Calculated properties

We ran DFT-PBE on TiRuO<sub>4</sub> in Cmmm, no. 65 and found that its cell volume (12 atoms) is 129.5 Å³.